AlZn2Sr2 (Immm, no. 71) / DFT (r2SCAN) / unscreened plasma energy of free electrons: 4.30 eV / least unscreened plasma energy over polarisations: 2.67 eV / lowest plasmon: 10.40 eV / plasmonic quality −ε1/ε2 at 633 nm: 0.58 / sunlight absorbed by an opaque piece: 39 % / daylight through a 10 nm film: 32 %
Zn5MgSc2 (Amm2, no. 38) / DFT (r2SCAN) / unscreened plasma energy of free electrons: 4.68 eV / least unscreened plasma energy over polarisations: 4.16 eV / lowest plasmon: 13.23 eV / plasmonic quality −ε1/ε2 at 633 nm: 0.40 / sunlight absorbed by an opaque piece: 37 % / daylight through a 10 nm film: 30 %
AlIrRh6 (P4/mmm, no. 123) / DFT (r2SCAN) / unscreened plasma energy of free electrons: 5.22 eV / least unscreened plasma energy over polarisations: 3.77 eV / lowest plasmon: 22.84 eV / plasmonic quality −ε1/ε2 at 633 nm: 0.79 / sunlight absorbed by an opaque piece: 24 % / daylight through a 10 nm film: 11 %
IrFe4Hf (F-43m, no. 216) / DFT (r2SCAN) / unscreened plasma energy of free electrons: 3.43 eV / lowest plasmon: 10.26 eV / plasmonic quality −ε1/ε2 at 633 nm: 0.17 / sunlight absorbed by an opaque piece: 39 % / daylight through a 10 nm film: 18 % / mean interband ε2 from 800 to 2500 nm: 45